Computed values

| formula | symmetry | theory | result |
|---|---|---|---|
| NiVTe2 | Pmna | r²SCAN+rVV10 | unit cell volume 352.0 Å³; number of formula units Z 4; volume per atom 22.00 Å³ |
| Ga2PSb | P3m1 | GGA-PBE | volume of the unit cell (4 atoms) 101.3 Å³; volume per atom 25.32 Å³ |
| TiAg2In | Fm-3m | PET-OMAD-S (machine-learned potential) | unit-cell volume (16 atoms) 279.9 Å³; volume per atom 17.50 Å³ |
| CuGeSi3As3 | Pmn21 | r2SCAN meta-GGA | unit cell volume (16 atoms) 334.2 Å³ |